NbPt$_2$ [No. 139] by r2SCAN meta-GGA -> energy above the convex hull 24 meV/atom, cohesive energy (E$_{coh}$) 6.68 eV/atom, electronic DOS g(E$_F$) 0.45 per eV per atom, bare linear specific-heat coefficient γ$_b$ 3.18 mJ/(mol K²), ρ$_{calc}$ 16.47 g/cm3, spin-orbit-corrected formation energy per atom -0.722 eV/atom
Sc$_4$PS$_2$ [No. 63] by r2SCAN meta-GGA -> energy above the convex hull 43 meV/atom, cohesive energy (E$_{coh}$) 5.32 eV/atom, electronic DOS g(E$_F$) 0.62 per eV per atom, bare linear specific-heat coefficient γ$_b$ 10.29 mJ/(mol K²), ρ$_{calc}$ 3.49 g/cm3